SevenNet-l3i5 (machine-learned potential) gives ZnIr$_2$Sn$_2$ (space group C2/m, #12) a conventional cell volume of 187.3 Å³, a number of formula units Z of 2 and a volume per atom of 18.73 Å³. PET-OMat-S (machine-learned potential) gives Ruddlesden–Popper Sr3V2O7 (space group I4/mmm) a conventional cell volume of 313.9 Å³ and a number of atoms in the cell of 24. LDA gives Ca2Ni4AgSb3 (space group P-4m2) a conventional cell volume (Z = 1) of 181.5 Å³. optB88-vdW gives Pb$_5$S$_3$Te$_2$ (space group C2/m, #12) a conventional cell volume of 618.5 Å³, a number of formula units Z of 2 and a volume per atom of 30.92 Å³. r²SCAN predicts that F₆RaSn (space group R3̄, no. 148) has a conventional cell volume (hexagonal axes) of 370.8 Å³ and a number of atoms in the cell of 24. r²SCAN gives Ti$_2$VC$_3$ (space group P-3m1, #164) a conventional cell volume of 58.08 Å³ and a number of atoms in the cell of 6. r2SCAN+D4 gives copper monotelluride (space group P-3m1, #164) a conventional cell volume (4 atoms) of 94.36 Å³. HSE06 gives zinc-blende GaN (space group F-43m) a conventional cell volume of 90.93 Å³ and a number of formula units Z of 4. MACE-MPA-0 (machine-learned potential) predicts that Hg$_2$Cd$_3$Se$_4$Te (space group Imm2, #44) has a conventional cell volume of 636.4 Å³ and a number of formula units Z of 2. r²SCAN predicts that ScTi$_6$Sn$_4$ (space group R-3m, #166) has a conventional cell volume (hexagonal axes) of 652.4 Å³, a number of atoms in the cell of 33 and a volume per atom of 19.77 Å³. SOGGA predicts that BaSr$_4$SnS$_6$ (space group C2/m, #12) has a conventional cell volume (Z = 2) of 645.4 Å³. vdW-DF3-opt1 gives Rb$_2$SiF$_2$Cl$_4$ (space group C2/m, #12) a conventional cell volume of 420.3 Å³ and a number of atoms in the cell of 18. LDA predicts that CuPS$_3$ (space group C2/m, #12) (remark: doubtful: it relaxed to a cell whose proportions differ from the given one's by over 8%) has a conventional cell volume of 357.5 Å³, a number of atoms in the cell of 20 and a volume per atom of 17.88 Å³. r2SCAN+rVV10 gives RhTeBr (space group P3m1, #156) a conventional cell volume of 75.45 Å³ and a number of atoms in the cell of 3. SevenNet-0+D3(BJ) (machine-learned potential) gives HfTi3Se8 (space group P1) (remark: doubtful: it relaxed to a cell whose proportions differ from the given one's by over 8%) a conventional cell volume of 243.5 Å³ and a number of formula units Z of 1. PBE predicts that AuCu3-type ScGa$_3$ has a conventional cell volume (4 atoms) of 69.93 Å³. AM05 gives Pb$_3$SnO$_6$ (space group R-3, #148) a conventional cell volume (hexagonal axes, 30 atoms) of 450.8 Å³. RPBE predicts that MgY$_6$Ag (space group P-6m2, #187) has a conventional cell volume of 239.8 Å³, a number of formula units Z of 1 and a volume per atom of 29.97 Å³. PBEsol gives MgAl (space group Fd-3m, #227) a conventional cell volume (32 atoms) of 611.0 Å³ and a volume per atom of 19.09 Å³. HSE06 predicts that MgRhN (space group P42/mmc) has a conventional cell volume (Z = 2) of 78.97 Å³. rev-vdW-DF2 predicts that Hf$_5$SSe$_4$Te$_5$ (space group P3m1, #156) has a conventional cell volume of 403.1 Å³ and a number of atoms in the cell of 15. r2SCAN+D3(BJ)-ATM gives In$_6$As$_5$Sb (space group P-4m2, #115) a conventional cell volume (12 atoms) of 350.8 Å³ and a volume per atom of 29.23 Å³. r²SCAN gives Al4As3P (space group P-43m) a conventional cell volume (8 atoms) of 177.9 Å³. MACE-MPA-0 (machine-learned potential) predicts that ZrNi2Si2 (space group I4/mmm) has a conventional cell volume of 137.5 Å³ and a number of formula units Z of 2.